Q: What does r²SCAN+rVV10 give for CuCrP2Se6 in P21/c?
A: The interlayer sliding barrier is 1.67 meV/Å^2 and the interlayer slip barrier (harder-to-shear interface if there are two) is 1.67 meV/Å^2.

Q: What does r²SCAN+rVV10 give for ScInS<sub>3</sub> in P2<sub>1</sub>/m, monoclinic?
A: The interlayer sliding barrier is 1.54 meV/Å^2 and the interlayer slip barrier (harder-to-shear interface if there are two) is 1.54 meV/Å^2.